We ran r2SCAN on titanium vanadium selenide (Ti2VSe4) (Cm, no. 8) and found that its C46 is 6.8 GPa.

We ran r²SCAN+rVV10 on terbium iridium bromide (Tb6IrBr10) (P-1, no. 2) and found that its C24 is 0.9 GPa, its C25 is -1.0 GPa, its C26 is -7.9 GPa, its C34 is -10.2 GPa, its C35 is -6.4 GPa and its C36 is 1.1 GPa.

When Bi1 Cl1 Mn1 S2 (Pnma, no. 62) is calculated with r2SCAN, the C11 is 68.6 GPa, the C12 is 30.4 GPa, the C13 is 24.5 GPa, the C22 is 92.8 GPa, the C23 is 26.0 GPa and the C33 is 57.3 GPa.

We ran r2SCAN on the Ag-Zn-Ga compound AgZn8Ga2 (C2/m, no. 12) and found that its C44 is 8.0 GPa, its C55 is 39.5 GPa, its C66 is 31.5 GPa, its C15 is -8.8 GPa, its C25 is 1.7 GPa and its C35 is -15.6 GPa.

We ran r²SCAN+rVV10 and r²SCAN on Se4 Si1 Sr2 (Ama2, no. 40) and found that its C11 is 56.6 GPa, its C12 is 18.7 GPa, its C13 is 32.0 GPa, its C22 is 52.0 GPa, its C23 is 19.3 GPa and its C33 is 73.2 GPa.

When the Y-Mg-Pt-Al compound YMgPt2Al2 (P-3m1, no. 164) is calculated with r2SCAN, the C11 is 215 GPa, the C12 is 104 GPa, the C13 is 76.2 GPa, the C33 is 116 GPa, the C44 is 35.3 GPa and the C14 is 3.7 GPa.

When bismuth iron sulfide (Bi4FeS7) (C2/m, no. 12) is calculated with r2SCAN, the C11 is 66.2 GPa, the C12 is 28.1 GPa, the C13 is 21.4 GPa, the C22 is 97.4 GPa, the C23 is 15.7 GPa and the C33 is 58.3 GPa.

When Co3 Cu3 O16 Te2 (P1, no. 1) is calculated with r²SCAN+U, the C45 is 0.9 GPa, the C46 is 2.2 GPa and the C56 is 2.1 GPa.

We ran r2SCAN on tantalum boride (Ta5B6) (Cmmm, no. 65) and found that its C11 is 594 GPa, its C12 is 145 GPa, its C13 is 193 GPa, its C22 is 611 GPa, its C23 is 174 GPa and its C33 is 528 GPa.

When the Ti-Cu compound Ti5Cu (Cmmm, no. 65) is calculated with r2SCAN, the C44 is 57.3 GPa, the C55 is 78.6 GPa and the C66 is 60.9 GPa.

We ran r2SCAN on Ba2CrPaS6 (P21/c) and found that its C11 is 109 GPa, its C12 is 60.0 GPa, its C13 is 54.0 GPa, its C22 is 111 GPa, its C23 is 36.3 GPa and its C33 is 128 GPa.

We ran r2SCAN on the Mo-Cu-Al compound MoCuAl2 (P4/mmm, no. 123) and found that its C11 is 263 GPa, its C12 is 97.6 GPa, its C13 is 117 GPa, its C33 is 258 GPa, its C44 is 112 GPa and its C66 is 112 GPa.

We ran r²SCAN+U on Mg(VO)2(PO4)2·4H2O (I4/m, no. 87) and found that its C11 is 163 GPa, its C12 is 58.8 GPa, its C13 is 39.5 GPa, its C33 is 125 GPa, its C44 is 19.0 GPa and its C66 is 39.3 GPa.

When titanium niobium boride (Ti3Nb2B6) (Cmmm, no. 65) is calculated with r2SCAN, the C44 is 216 GPa, the C55 is 251 GPa and the C66 is 215 GPa.

When As1 Ba2 Ga1 N1 (P21/m, no. 11) is calculated with r²SCAN+rVV10, the C46 is -0.6 GPa.

We ran r2SCAN on Al8SiO14 (Pmc21) and found that its C11 is 366 GPa, its C12 is 98.8 GPa, its C13 is 73.4 GPa, its C22 is 151 GPa, its C23 is 67.8 GPa and its C33 is 198 GPa.